Crystal  Symmetry  Case  Method  Remark  Result
MgIn2Te4  R-3m  -  G0W0 from r²SCAN (with r²SCAN's spin-orbit coupling added)  -  calculated lowest direct G₀W₀ quasiparticle gap including SOC 1.26 eV; calculated Eg,dir − Eg (G0W0+SOC) 0.00 eV
cristobalite-type BPO₄  -  -  r2SCAN  -  Fröhlich coupling constant αh 4.0; Fröhlich α for electrons 1.4
Pt6SnPb5  R32  -0.75% biaxial strain in the (0001) plane  rev-vdW-DF2  -  electronic density of states near the Fermi level (within about 0.4 eV) 0.476 states/eV per atom; elastic strain energy 1.212 meV atom⁻¹; average of the two in-plane principal stresses (tension taken as positive) -1.234 GPa
monoclinic ZrTiNb  C2/m  -  r2SCAN  -  4d-projected electron count per Zr site in the occupied bands 3.1; EF-referenced center of mass of the occupied Zr 4d partial DOS -1.55 eV; 3d-projected electron count per Ti site in the occupied bands 2.8; EF-referenced center of mass of the occupied Ti 3d partial DOS -1.25 eV; 4d-projected electron count per Nb site in the occupied bands 4.4; EF-referenced center of mass of the occupied Nb 4d partial DOS -1.50 eV
monoclinic Rh₂Zn₆Ga  C2/m  -  r2SCAN  -  unscreened intraband plasma energy 5.90 eV; minimum Drude plasma frequency over polarization directions 4.96 eV; first (lowest) plasmon energy 15.06 eV; solar absorptance αs (opaque) 38 %; light transmittance τv of a 10 nm layer 26 %; spectral width of the indefinite-permittivity range 0.00 eV
monoclinic Ca₃NiZn  C2/m  -  r2SCAN  -  3d-projected electron count per Ni site in the occupied bands 9.1; EF-referenced center of mass of the occupied Ni 3d partial DOS -1.52 eV; 3d-projected electron count per Zn site in the occupied bands 10; EF-referenced center of mass of the occupied Zn 3d partial DOS -7.32 eV
AsP5  Cm  O on P's site, site 2a at 0.26 0 0.14, in the growth that favours it most  r²SCAN+rVV10 with HSE06 band edges  -  energy of formation for net charge -1 with the electron chemical potential at the VBM 2.55 eV
Mn2O3Br  Pnma  -  HSE06  -  magnitude of the largest Mn magnetic moment within atomic spheres 3.37 μ_B
LaAl4Si3  P21/c  -  r2SCAN  -  volume per atom 20.8 Å³ per atom
monoclinic LaYO₃  C2  -  r2SCAN  signs depend on the cell's orientation  frequency-doubling coefficient d16 -0.65 pm/V; frequency-doubling coefficient d23 0.25 pm/V; frequency-doubling coefficient d22 0.19 pm/V; frequency-doubling coefficient d14 0.00 pm/V
FeHfF6  Immm  -  r²SCAN+U  -  hole effective mass along the c axis 21 mₑ; mh* (∥ a) 45 mₑ; mh* (∥ b) 47 mₑ
tetragonal SnGe₂SiS₈  P-4  -  r²SCAN+D3(BJ)-ATM  -  wavenumber of the lowest-lying optical phonon at the Brillouin zone centre (negative if imaginary) 69.48 cm⁻¹; direction-averaged optical dielectric constant 5.346; n_avg (long-wavelength limit, mean over directions) 2.312; Δn (ne − no) 0.075
GeIrTe  P213  -  r²SCAN+rVV10  -  crystal density 10.86 g/cm³; energy above the lowest-energy combination of other phases 247 meV atom⁻¹; cohesive energy 4.90 eV atom⁻¹; DOS at EF 0.83 per eV per atom
orthorhombic Ca₃MnP₃  Imm2  -  r2SCAN  -  density of states at the Fermi level 0.26 per eV per atom
tetragonal ScZr₂Rh₃  P4/mmm  -  r2SCAN  -  L* value 71; redness (a*) 8; b* 9; C* (CIELAB color) 12
rhombohedral Bi₂MnGeS₆  R3  -  r2SCAN  -  modulus of rigidity (G) 16.7 GPa; Young's modulus E 45.3 GPa; Poisson coefficient 0.36; crystal density 5.44 g/cm³; bulk modulus 51.9 GPa; universal elastic anisotropy (AU) 1.3
tetragonal Rb₂KSbS₄  I-42m  -  HSE06  -  calculated smallest direct gap 3.51 eV; calculated SOC-corrected band gap 3.36 eV; calculated minimum vertical band gap in the presence of SOC 3.47 eV
monoclinic Ta₂Nb₄CN₂  C2  -  r2SCAN  -  volume per atom 13.6 Å³ per atom
trigonal KHgTlCl₆  P312  -  r²SCAN+SOC  doubtful  hole eff. mass (directional harmonic avg.) 3.439 mₑ
Hf–Nb–O glass (20.8 at.% Hf, 10.7 at.% Nb and 68.5 at.% O)  -  -  r²SCAN+rVV10  a learned potential made the glass  average BEC of Hf 5.21 e; average BEC of Nb 5.80 e; average BEC of O -2.48 e
rhombohedral CaCuTi(PO₄)₃  R3c  -  r2SCAN  -  magnetic moment 0.00 μB/atom
monoclinic Ti₃O₃N₂  Cm  O-site vacancy, site 2a at 0.91 0 0.56  r²SCAN with HSE06 band edges  further charges may be stable  number of unpaired electrons per defect of charge +2 0.00; number of unpaired electrons per defect of charge +1 1
tetragonal Sc₄RuIn₃  P4/mmm  -  r2SCAN  -  ρλ product along the least favorable axis 27.0 ×10⁻¹⁶ Ω m²
MnRu6Si5  Cmmm  (010) surface, ending in Ru2Si2 over MnRu2Si  r2SCAN  -  atom-projected moment m of the Mn atoms closest to the surface 3.17 μ_B
monoclinic AuGeAs  C2  at 600 K  r2SCAN  -  heat-carrier mean free path (median) 84 nm; median group velocity of heat-carrying phonons 1.9 km s⁻¹; thermal-conductivity-weighted median phonon lifetime 37 ps
tetragonal RaGdCuO₂(BO₃)  P4bm  -  r²SCAN+U  -  B–O nearest-neighbor distance 1.38 Å; Cu–O nearest-neighbor distance 1.93 Å; Gd–O nearest-neighbor distance 2.43 Å; Ra–O nearest-neighbor distance 2.81 Å
tetragonal ordered Hf₀.₅Ti₀.₅Rh  P4/mmm  -  r2SCAN  -  imaginary dielectric function ε2 (interband only) at 3 eV 15; imaginary dielectric function ε2 (interband only) at 5 eV 17
Ge3N4  I41/amd  Ru substituting for Ge (6-fold site), 1 in 12  PBEsol+DMFT  -  largest long-lived d-shell local moment in the paramagnetic state 1.614 μ_B; largest equal-time local magnetic moment of any d shell 2.039 μ_B
trigonal RbSrCeCl₆  P-31c  -  r²SCAN+U  -  formation energy relative to the convex hull 49 meV atom⁻¹; crystal density 2.64 g/cm³
hcp Fe  P6₃/mmc  -  WC  -  electronic density of states near the Fermi level (within about 0.2 eV) 1.167 states/eV per atom; mean Fermi velocity ⟨vF⟩ 3.714 10⁵ m/s
Ca5CrN5  Pbcm  -  r2SCAN  -  formation energy relative to the convex hull 9 meV atom⁻¹; cohesive energy 4.53 eV atom⁻¹; crystal density 3.22 g/cm³
triclinic CaCr(CO₃)₂  P-1  -  HSE06  -  ion-clamped dielectric constant 2.86; refractive index n 1.69; n_max − n_min 0.211; below-gap reflectance 0.066; electronic polarisability 10.3 Å³ per formula unit